According to r2SCAN+U+rVV10 shifted to the HSE06 gap, triclinic lithium manganese chloride (LiMnCl4) [P-1, triclinic] has a refractive index at long wavelengths of 1.96, an electronic permittivity of 3.86, a refractive index at 589 nm of 2.12, a birefringence at long wavelengths of 0.312, a birefringence at 589 nm of 0.431 and an onset of direct absorption at 1 per μm of 2.46 eV.
According to r2SCAN shifted to the HSE06 gap, rhombohedral sodium niobium oxide (Na2Nb4O11) [R-3c, rhombohedral] has a refractive index at 589 nm (across c) of 2.30 and a refractive index at 589 nm (along c) of 2.41.
According to MACE-MPA-0 (machine-learned potential), FeNi6 [R-3m] has a shear modulus (Hill average) of 89.04 GPa, a Young's modulus (Hill average) of 232.7 GPa, an elastic constant C11 of 344.6 GPa, an elastic constant C12 of 138.3 GPa, an elastic constant C13 of 112.7 GPa and an elastic constant C33 of 386.3 GPa.
At the r2SCAN level, orthorhombic strontium niobium nitride (Sr2NbN3) [Cmc21, orthorhombic] shows a quadrupole coupling size (Nb) of 63.8 MHz and a highest NQR line (Nb) of 10.5 MHz.
According to r2SCAN with HSE06 band edges, Li on Cu's site in CuPN2 [I-42d] has a transition level above valence band (+1/0) of 0.09 eV and a transition level below conduction band (+1/0) of 3.20 eV.
According to HSE06+BSE, Zn2Ga3AlO8 [R-3m] (-1.5% biaxial strain in the (0001) plane) has a refractive index at 589 nm with excitons of 1.906.
According to GFN1-xTB (tight binding), tetragonal Ge3Si6Sn [I-4m2, tetragonal] has a volume of 24 Å³/atom.
At the r2SCAN+rVV10 with HSE06 band edges level, C on Sb's site in Mg3Sb2 [P-3m1] (in the growth that favours it most) shows a formation energy with Fermi level in mid gap of 1.63 eV.